Computed values

| formula | space group | system | theory | remark | result |
|---|---|---|---|---|---|
| cubic ZrV2O7 | Pa-3 | mobile holes (h⁺) | HSE06 with spin–orbit coupling | The holes are so heavy that they may hop rather than move in bands, which the calculation assumes | maximum PF/τ at 300 K 14 ×10¹⁰ W/(m K² s) |
| Al6(BO3)5F3 | P63/m | electrons | r2SCAN with spin–orbit coupling | - | maximum PF/τ at 300 K 3.1 ×10¹⁰ W/(m K² s); maximum PF/τ at 600 K 7.9 ×10¹⁰ W/(m K² s); maximum PF/τ at 900 K 12 ×10¹⁰ W/(m K² s) |
| Cu2ZnTiS4 | I-42m | holes | r2SCAN with spin–orbit coupling | The undoped crystal's own electrons and holes change the coefficient by 10 μV/K or more up to 10¹⁸ per cm³ at 600 K and up to 10¹⁹ at 900 K, and the second set's often at heavier doping and lower temperature too. Those values, of which some even have their sign reversed, hang on the gap, and on giving electrons and holes the same relaxation time. r2SCAN usually makes a gap too narrow. HSE06 gives these bands a gap of 1.64 eV | maximum PF/τ at 300 K 19 ×10¹⁰ W/(m K² s); maximum PF/τ at 600 K 38 ×10¹⁰ W/(m K² s); maximum PF/τ at 900 K 45 ×10¹⁰ W/(m K² s) |
| monoclinic Be2Sn2AsP3 | C2 | electrons in the conduction band | r2SCAN with spin–orbit coupling | The undoped crystal's own electrons and holes change the coefficient by 10 μV/K or more up to 10¹⁸ per cm³ at 900 K, and the second set's often at heavier doping and lower temperature too. Those values hang on the gap, and on giving electrons and holes the same relaxation time. r2SCAN usually makes a gap too narrow. HSE06 gives these bands a gap of 1.44 eV | maximum PF/τ at 300 K with a Seebeck coefficient of at least 100 μV/K in magnitude 7.2 ×10¹⁰ W/(m K² s); maximum PF/τ at 600 K with a Seebeck coefficient of at least 100 μV/K in magnitude 24 ×10¹⁰ W/(m K² s) |
| KBe2(BO3)F2 | R32 | electrons | HSE06 with spin–orbit coupling | - | maximum PF/τ at 300 K 3.2 ×10¹⁰ W/(m K² s); maximum PF/τ at 600 K 9.0 ×10¹⁰ W/(m K² s); maximum PF/τ at 900 K 16 ×10¹⁰ W/(m K² s) |
| BaSiN2 | Cmce | holes | r2SCAN with spin–orbit coupling | - | maximum PF/τ at 300 K with a Seebeck coefficient of at least 100 μV/K in magnitude 12 ×10¹⁰ W/(m K² s) |
| YCuHfS4 | Imma | holes | r2SCAN with spin–orbit coupling | The undoped crystal's own electrons and holes change the coefficient by 10 μV/K or more up to 10¹⁹ per cm³ at 600 K and up to 10²⁰ at 900 K, and the second set's often at heavier doping and lower temperature too. Those values, of which some even have their sign reversed, hang on the gap, and on giving electrons and holes the same relaxation time. r2SCAN usually makes a gap too narrow. HSE06 gives these bands a gap of 0.99 eV | maximum PF/τ at 300 K 8.9 ×10¹⁰ W/(m K² s); maximum PF/τ at 600 K 24 ×10¹⁰ W/(m K² s); maximum PF/τ at 900 K 34 ×10¹⁰ W/(m K² s) |
| Sr3B6O11F2 | P21 | electrons | r2SCAN with spin–orbit coupling | - | maximum PF/τ at 300 K 3.2 ×10¹⁰ W/(m K² s); maximum PF/τ at 600 K 8.8 ×10¹⁰ W/(m K² s); maximum PF/τ at 900 K 15 ×10¹⁰ W/(m K² s) |
| monoclinic Ag3SbSe2S2 | C2 | electrons in the conduction band | r2SCAN with spin–orbit coupling | The undoped crystal's own electrons and holes change the coefficient by 10 μV/K or more up to 10¹⁸ per cm³ at 900 K, and the second set's often at heavier doping and lower temperature too. Those values hang on the gap, and on giving electrons and holes the same relaxation time. r2SCAN usually makes a gap too narrow. HSE06 gives these bands a gap of 1.07 eV | maximum PF/τ at 300 K 2.8 ×10¹⁰ W/(m K² s); maximum PF/τ at 600 K 11 ×10¹⁰ W/(m K² s); maximum PF/τ at 900 K 16 ×10¹⁰ W/(m K² s) |
| tetragonal CaZnSbF | P4/nmm | mobile holes (h⁺) | r2SCAN with spin–orbit coupling | The undoped crystal's own electrons and holes change the coefficient by 10 μV/K or more up to 10¹⁹ per cm³ at 600 K and up to 10¹⁹ at 900 K, and the second set's often at heavier doping and lower temperature too. Those values, of which some even have their sign reversed, hang on the gap, and on giving electrons and holes the same relaxation time. r2SCAN usually makes a gap too narrow. HSE06 gives these bands a gap of 0.76 eV | maximum PF/τ at 300 K 32 ×10¹⁰ W/(m K² s); maximum PF/τ at 600 K 64 ×10¹⁰ W/(m K² s); maximum PF/τ at 900 K 92 ×10¹⁰ W/(m K² s) |
| InGa3As4 | P-43m | holes | r2SCAN with spin–orbit coupling | The undoped crystal's own electrons and holes change the coefficient by 10 μV/K or more up to 10¹⁸ per cm³ at 600 K and up to 10¹⁹ at 900 K, and the second set's often at heavier doping and lower temperature too. Those values hang on the gap, and on giving electrons and holes the same relaxation time. r2SCAN usually makes a gap too narrow. HSE06 gives these bands a gap of 0.89 eV | maximum PF/τ at 300 K with a Seebeck coefficient of at least 100 μV/K in magnitude 6.2 ×10¹⁰ W/(m K² s); maximum PF/τ at 600 K with a Seebeck coefficient of at least 100 μV/K in magnitude 28 ×10¹⁰ W/(m K² s) |
| BaZnF4 | Cmc21 | holes | HSE06 with spin–orbit coupling | - | maximum PF/τ at 300 K 34 ×10¹⁰ W/(m K² s); maximum PF/τ at 600 K 42 ×10¹⁰ W/(m K² s); maximum PF/τ at 900 K 44 ×10¹⁰ W/(m K² s) |
| Ge2TeS2 | Cc | electrons | HSE06 with spin–orbit coupling | - | maximum PF/τ at 300 K 12 ×10¹⁰ W/(m K² s); maximum PF/τ at 600 K 28 ×10¹⁰ W/(m K² s); maximum PF/τ at 900 K 38 ×10¹⁰ W/(m K² s) |
| trigonal SrBAsO5 | P3_121 | mobile holes (h⁺) | r2SCAN with spin–orbit coupling | - | maximum PF/τ at 300 K 20 ×10¹⁰ W/(m K² s); maximum PF/τ at 600 K 28 ×10¹⁰ W/(m K² s); maximum PF/τ at 900 K 32 ×10¹⁰ W/(m K² s) |
| orthorhombic SnGe3O8 | Immm | electrons in the conduction band | HSE06 with spin–orbit coupling | - | maximum PF/τ at 300 K 2.1 ×10¹⁰ W/(m K² s); maximum PF/τ at 600 K 5.8 ×10¹⁰ W/(m K² s); maximum PF/τ at 900 K 11 ×10¹⁰ W/(m K² s) |
| tetragonal Al2CS | P-4m2 | mobile holes (h⁺) | r2SCAN with spin–orbit coupling | The undoped crystal's own electrons and holes change the coefficient by 10 μV/K or more up to 10¹⁸ per cm³ at 900 K, and the second set's often at heavier doping and lower temperature too. Those values hang on the gap, and on giving electrons and holes the same relaxation time. r2SCAN usually makes a gap too narrow. HSE06 gives these bands a gap of 1.18 eV | maximum PF/τ at 300 K with a Seebeck coefficient of at least 100 μV/K in magnitude 11 ×10¹⁰ W/(m K² s) |
| inverse spinel Zn2SnO4 | Imma | holes | HSE06 with spin–orbit coupling | - | maximum PF/τ at 300 K 26 ×10¹⁰ W/(m K² s); maximum PF/τ at 600 K 34 ×10¹⁰ W/(m K² s); maximum PF/τ at 900 K 39 ×10¹⁰ W/(m K² s) |
| PtS2 | R-3m | holes | HSE06 with spin–orbit coupling | - | maximum PF/τ at 300 K 27 ×10¹⁰ W/(m K² s); maximum PF/τ at 600 K 56 ×10¹⁰ W/(m K² s); maximum PF/τ at 900 K 77 ×10¹⁰ W/(m K² s) |
| orthorhombic Cu2ZnGeSe2S2 | Pmn2_1 | mobile holes (h⁺) | HSE06 with spin–orbit coupling | - | maximum PF/τ at 300 K 6.8 ×10¹⁰ W/(m K² s); maximum PF/τ at 600 K 21 ×10¹⁰ W/(m K² s); maximum PF/τ at 900 K 38 ×10¹⁰ W/(m K² s) |
| SrAgAs | P63/mmc | electrons | HSE06 with spin–orbit coupling | - | maximum PF/τ at 300 K with a Seebeck coefficient of at least 100 μV/K in magnitude 1.1 ×10¹⁰ W/(m K² s) |
| jadeite (NaAlSi2O6) | C2/c | mobile holes (h⁺) | HSE06 with spin–orbit coupling | - | maximum PF/τ at 300 K 12 ×10¹⁰ W/(m K² s); maximum PF/τ at 600 K 21 ×10¹⁰ W/(m K² s); maximum PF/τ at 900 K 22 ×10¹⁰ W/(m K² s) |
| monoclinic Mg3HfTi2N6 | C2/m | mobile holes (h⁺) | HSE06 with spin–orbit coupling | - | maximum PF/τ at 300 K 13 ×10¹⁰ W/(m K² s); maximum PF/τ at 600 K 40 ×10¹⁰ W/(m K² s); maximum PF/τ at 900 K 72 ×10¹⁰ W/(m K² s) |
| orthorhombic CsLuCdTe3 | Cmcm | mobile holes (h⁺) | HSE06 with spin–orbit coupling | - | maximum PF/τ at 300 K 4.0 ×10¹⁰ W/(m K² s); maximum PF/τ at 600 K 10 ×10¹⁰ W/(m K² s); maximum PF/τ at 900 K 17 ×10¹⁰ W/(m K² s) |
| Ca4Te2SeS | P2/m | holes | HSE06 with spin–orbit coupling | - | maximum PF/τ at 300 K 2.7 ×10¹⁰ W/(m K² s); maximum PF/τ at 600 K 8.5 ×10¹⁰ W/(m K² s); maximum PF/τ at 900 K 17 ×10¹⁰ W/(m K² s) |